Simulation summary

Compound & Symmetry & Method & Remark & Result \\
\hline
SrPbRu2O6 & P4/mmm, tetragonal & DFT-LDA & another spin order may be lower & net magnetic moment 1.23 μB/formula unit \\
ZrGeSi & Cmcm, orthorhombic & r2SCAN meta-GGA & - & magnetic moment 0.00 μB per formula unit \\
Tm5Ir19P12 & P-62m, hexagonal & r2SCAN meta-GGA & 4f moments left out & total spin moment per formula unit 0.00 μB \\
Sc2Re & R-3m & r2SCAN meta-GGA & the magnetic order is undecided & total magnetic moment 0.00 μB/formula unit \\
MnNi6Ga & P-6m2, hexagonal & DFT (PBEsol) & another spin order may be lower & magnetic moment per formula unit 4.94 μB \\
Pd2Sn3 & P6_3/mmc, hexagonal & r2SCAN meta-GGA & - & total magnetic moment 0.00 μB per formula unit \\
LuHfTaN4 & P2_1, monoclinic & r2SCAN meta-GGA & - & magnetic moment 0.00 μB per formula unit \\
Ti3TaP4 & R3m & r2SCAN meta-GGA & - & total magnetic moment 0.00 μB/formula unit \\
MgBeSi2N4 & Pc, monoclinic & HSE06 hybrid DFT & - & magnetic moment 0.00 μB per formula unit \\
HfTaWB2 & Amm2 & r2SCAN meta-GGA & - & magnetic moment 0.00 μB/formula unit \\
Y2MnInO6 & Pmc2_1, orthorhombic & r²SCAN+U & - & total spin moment per formula unit 0.00 μB \\
CaAs2O6 & P-31m & DFT (PBE) & - & total magnetic moment 0.00 μB per formula unit \\
zincblende beryllium polonide & F-43m, cubic & r²SCAN+rVV10 & - & magnetic moment 0.00 μB per formula unit \\
rhodium sesquioxide & R-3c, rhombohedral & r²SCAN+U+rVV10 & - & net magnetic moment 0.00 μB per formula unit \\
Fe3Co2 & Fmmm, orthorhombic & vdW-DF-cx & another spin order may be lower & total magnetic moment 10.82 μB/formula unit \\
HfTi2VO8 & P2, monoclinic & AM05 & another spin order may be lower & magnetic moment 1.00 μB per formula unit \\
CuAs2 & P2_1/c, monoclinic & r2SCAN meta-GGA & - & magnetic moment per formula unit 0.00 μB \\
MgPd5Si & P4/mmm, tetragonal & r2SCAN meta-GGA & - & net magnetic moment 0.00 μB per formula unit \\
K2IrF6 & P-3m1 & DFT (PBEsol) & other calculations of this phase find no net moment & magnetic moment 1.00 μB/formula unit \\
Ba8Sr7CdTi16O48 & I4mm, tetragonal & r²SCANh & - & magnetic moment per formula unit 0.00 μB \\
Pd2VO4 & P4_2/mbc, tetragonal & r2SCAN meta-GGA & - & total magnetic moment 0.00 μB per formula unit \\
CrAu3 & Pm-3m, cubic & r²SCAN-L & - & total magnetic moment 4.56 μB per formula unit \\
AgPN2 & I-42d, tetragonal & HSE06 hybrid DFT & - & total spin moment per formula unit 0.00 μB \\
Ba2GaSn & Amm2, orthorhombic & r2SCAN meta-GGA & - & magnetic moment per formula unit 0.6 μB \\